L10 iron platinum by PBEsol → net magnetic moment 3.21 μB per formula unit
EuKPSe4 [P21/m, No. 11] by r2SCAN+rVV10 (remark: the magnetic order is undecided) → magnetic moment 7.0 μB/formula unit
half-Heusler BiHfRh by r2SCAN+rVV10 → magnetic moment per formula unit 0.00 μB
CaGeN2 [I-42d, No. 122] by HSE06+D3 → net magnetic moment 0.00 μB per formula unit
Fe4O8SnTi [I-4m2, No. 119] by PBE+U → magnetic moment 0.00 μB/formula unit
CrMgMn5O24P6 [P1, No. 1] by r2SCAN+U → total spin moment 1.00 μB per formula unit
InNbRu2 [Fm-3m, No. 225] by r2SCAN+rVV10 → total magnetic moment 0.00 μB per formula unit
Ga2Ir2Sn [Pbcn, No. 60] by r2SCAN → net moment per formula unit 0.00 μB
BrF4KRb2TeZr [I4mm, No. 107] by r2SCAN → net magnetic moment per f.u. 0.00 μ_B
Pb3Ti2O7 [I4/mmm] by vdW-DF-cx → net moment 0.00 μB/formula unit
Cd3Be2O5 [Pm] by r2SCAN → magnetic moment 0.00 μB per formula unit
CoFe7 [Im-3m, No. 229] by PBE → total magnetic moment 17.4 μB/formula unit
O11Sr4V4 [C2, No. 5] by r2SCAN → net magnetic moment 0.00 μB per formula unit
Ga2AlCrSe6 [C2/c] by r2SCAN → magnetic moment 0.00 μB/formula unit
Fe2AlGe [P4/mmm] by PBEsol → total spin moment per formula unit 0.18 μB
La6Mn4Pd13 [Im-3m, No. 229] by PBE → magnetic moment 0.00 μB/formula unit
AsBaLi [P-6m2, No. 187] by r2SCAN → total moment μ_tot 0.00 μB per formula unit
Ta2O5 [Pmmn] by HSE06 → net magnetic moment 0.00 μB/formula unit
MoSbTe2 [P-3m1] by r2SCAN+D4 → total magnetic moment per formula unit 0.00 μB
CaO24Pb7Ti4Zr4 [Fmm2, No. 42] by r2SCANh → total magnetic moment per formula unit 0.00 μB
BaHf2Ni2O8 [R-3, No. 148] by PBE+U → net magnetic moment 0.00 μB/formula unit
GeSn18Sr4Zn4 [I-43m, No. 217] by r2SCAN → total spin moment 0.00 μB/formula unit
GaGe4Ni11O24Si2 [P-3m1, No. 164] by r2SCAN (remark: the magnetic order is undecided) → total magnetic moment 21.16 μB/formula unit
GaIrK4Sn9 [I4mm, No. 107] by r2SCAN+rVV10 → total magnetic moment per formula unit 0.00 μB
MgNi [P4/mmm, No. 123] by PBE → magnetic moment 0.00 μB/formula unit
Al8Cu4Ni [R-3m, No. 166] by r2SCAN → net moment 0.00 μB/formula unit
MgN2V [R-3m, No. 166] by PBEsol (remark: the magnetic order is undecided) → total moment μ_tot 0.34 μB per formula unit
Rh4Co [C2/m] by r2SCAN (remark: another spin order may be lower) → net moment 2.45 μB/formula unit
Al2CoMn [P4/mmm, No. 123] by r2SCAN → magnetic moment 2.54 μB/formula unit
La3NiInS7 [P63] by r2SCAN → magnetic moment per formula unit 0.00 μB
Cd8Sb15Si8Te [C2, No. 5] by HSEsol (remark: the magnetic order is undecided) → net moment per formula unit 1.00 μB
BaN2Zr [P4/nmm, No. 129] by r2SCAN+rVV10 → total spin moment per formula unit 0.00 μB